Computed values

## orthorhombic C₅H₉FN₂O₃ [P2₁2₁2₁]
r2SCAN+rVV10 shifted to the HSE06 gap results
refractive index along the a axis at 589 nm: 1.62
n (E ∥ b, λ = 589 nm): 1.52
real part of the refractive index for E ∥ c at 589 nm: 1.55

## rhombohedral YSbO₃ [R3m]
r2SCAN shifted to the HSE06 gap results
ordinary refractive index at 589 nm: 2.00
real part of the refractive index for E ∥ c at 589 nm: 1.93

## trigonal NiPtCl₆ [P-31c]
r2SCAN+U+rVV10 shifted to the HSE06 gap results
ordinary refractive index at 589 nm: 2.29
real part of the refractive index for E ∥ c at 589 nm: 2.21

## rhombohedral CsAlSbH [R3m]
r2SCAN+rVV10 shifted to the HSE06 gap results
ordinary refractive index at 589 nm: 3.04
real part of the refractive index for E ∥ c at 589 nm: 2.47

## Li3Sr2IrO6 [P-1]
r2SCAN shifted to the HSE06 gap results
refractive index at 589 nm in a direction 14° from the a axis: 0.61
n at 589 nm along the indicatrix axis 51° from the crystallographic c axis: 1.44
principal refractive index at 589 nm (30° from b): 2.29

## monoclinic Sr(BrO₃)₂ [Cc]
r2SCAN shifted to the HSE06 gap results
refractive index at 589 nm in a direction 12° from the a axis: 1.76
n (E ∥ b, λ = 589 nm): 1.81
n at 589 nm along the indicatrix axis 42° from the crystallographic c axis: 1.85

## monoclinic Na₂Sc₂MoO₆ [C2/m]
r2SCAN+U shifted to the HSE06 gap results
n at 589 nm along the indicatrix axis 6° from the crystallographic c axis: 1.89
index of refraction at 589 nm approximately perpendicular to the bc-plane: 2.09
n (E ∥ b, λ = 589 nm): 2.31

## triclinic Er(IO₃)₃·2H₂O [P-1]
r2SCAN+rVV10 shifted to the HSE06 gap results
principal refractive index at 589 nm (35° from b): 1.92
n at 589 nm along the indicatrix axis 31° from the crystallographic c axis: 1.98
principal refractive index at 589 nm (56° from b): 2.01

## orthorhombic FrLuMnSe₃ [Cmcm]
r2SCAN+rVV10 shifted to the HSE06 gap results
refractive index along the a axis at 589 nm: 2.47
n (E ∥ b, λ = 589 nm): 2.28
real part of the refractive index for E ∥ c at 589 nm: 2.51

## rhombohedral CuFeF₆ [R-3]
r2SCAN+U shifted to the HSE06 gap results
ordinary refractive index at 589 nm: 2.00
real part of the refractive index for E ∥ c at 589 nm: 2.04

## monoclinic Na₂In₂B₂P₄O₁₆(OH)₂ [P2₁/c]
r2SCAN shifted to the HSE06 gap results
n (E ∥ b, λ = 589 nm): 1.60
refractive index at 589 nm in a direction 19° from the a axis: 1.61
n at 589 nm along the indicatrix axis 51° from the crystallographic c axis: 1.62

## monoclinic Rb₂CoCl₅ [P2/m]
r2SCAN+U+rVV10 shifted to the HSE06 gap results
refractive index along the a axis at 589 nm: 1.78
real part of the refractive index for E ∥ c at 589 nm: 2.54
n (E ∥ b, λ = 589 nm): 2.57

## monoclinic BiUSe₄ [C2/m]
r2SCAN+rVV10 shifted to the HSE06 gap results
index of refraction at 589 nm approximately perpendicular to the bc-plane: 3.13
n at 589 nm along the indicatrix axis 9° from the crystallographic c axis: 3.86
refractive index n for 589 nm light polarised nearly perpendicular to (010): 3.95

## monoclinic Ag₇TaS₆ [Cm]
r2SCAN shifted to the HSE06 gap results
refractive index at 589 nm normal to the bc plane: 3.01
n (E ∥ b, λ = 589 nm): 3.05
real part of the refractive index for E ∥ c at 589 nm: 3.18

## tetragonal HgTlAt [P4/nmm]
r2SCAN+rVV10 shifted to the HSE06 gap results
ordinary refractive index at 589 nm: 4.39
real part of the refractive index for E ∥ c at 589 nm: 4.33

## monoclinic Na₂PdPtO₄ [P2/m]
r2SCAN shifted to the HSE06 gap results
refractive index at 589 nm in a direction 25° from the a axis: 2.11
n (E ∥ b, λ = 589 nm): 2.51
n at 589 nm along the indicatrix axis 51° from the crystallographic c axis: 2.64